Computed values

orthorhombic CoIrNbRu [Pmmm], (001)-plane biaxial strain: +1.6%, cell clamped out of plane by MACE-MPA-0 (machine-learned potential) => lowest zone-centre optic mode frequency (negative when imaginary) 95.19 cm^-1